## 1T-ZrSe2 (P-3m1)
r2SCAN+D3(BJ) results
unit-cell volume (3 atoms): 76.58 Å³
volume per atom: 25.53 Å³

## Ta7Nb (#123)
MACE-MPA-0 (machine-learned potential) results
unit cell volume: 146.3 Å³
number of formula units Z: 1
volume per atom: 18.29 Å³

## Ga2Al2AsSb3 (P3m1)
r2SCAN+SOC results
cell volume V: 221.3 Å³
number of formula units Z: 1

## PtZr3 (#223)
PET-OMAD-S (machine-learned potential) results
unit-cell volume (8 atoms): 155.5 Å³

## InVO3 (#161)
PBEsol results
volume of the conventional unit cell (hexagonal axes, Z = 6): 332.0 Å³

## Hg4As3P5 (#1)
r2SCAN+rVV10 results
unit-cell volume: 290.0 Å³
number of formula units Z: 1
volume per atom: 24.17 Å³

## ZrNbSi2O8 (#119)
MACE-MPA-0 (machine-learned potential) results
volume of the unit cell: 266.7 Å³
number of atoms in the cell: 24

## Pt5Ge (#12)
r2SCAN results
unit cell volume (12 atoms): 184.1 Å³